First-principles data

r2SCAN+rVV10 gives Tl₂GeIBrCl₂ (I4mm, tetragonal) a Vzz at the Cl nucleus of 11.8 ×10²¹ V/m², an asymmetry parameter η of the Cl EFG tensor of 0.12, an unsigned quadrupole coupling constant (QCC) of Cl of 23.3 MHz and a highest Cl NQR frequency of 11.7 MHz.